| formula | space group | experimental value | functional | remark | enthalpy of formation [eV/atom] |
|---|---|---|---|---|---|
| BiSn2Ag6Co3 | P3m1, no. 156 | - | DFT (r2SCAN) | - | 0.27 |
| Y4Au3Ge | Pmm2 | - | DFT (r2SCAN) | - | -0.95 |
| Ag3Sm2RbSe5 | Cmcm, no. 63 | - | r2SCAN+rVV10 | - | -1.31 |
| Ra2SeF2 | I4/mmm | - | PET-MAD-S 1.6 (machine-learned potential) | - | -3.25 |
| Sn2Mg6Ge | P-3m1, no. 164 | - | DFT (r2SCAN) | - | -0.28 |
| gupeiite (triiron silicide) | - | formation enthalpy -93.8 kJ/mol (298 K) | RPA@PBEsol | doubtful: it includes the strain energy of another functional's geometry | -0.24 |
| Hf5SSe9 | Cm, no. 8 | - | PET-MAD-S 1.6+D3(BJ) (machine-learned potential) | - | -1.58 |
| FrHS3 | P21 | - | r2SCAN+rVV10 | - | -0.54 |